Simulation summary

When the (110) face of PdAgZn₂ (Fm3̄m, No. 225) (4.3 Å film) is calculated with GGA-PBEsol, the workfunction is 4.3 eV. We ran r²SCAN on the (131) surface of Hf2ZrAs (Cmcm) and found that its workfunction is 3.6 eV. We ran HSE on the (110) face of Co₂Pt (I4/mmm, No. 139) (3.7 Å film) and found that its workfunction is 4.8 eV. We ran HSE on phosphorus substituting for selenium in a sheet of Sn₂Te₂Se (1 in 7) and found that its workfunction is 4.9 eV.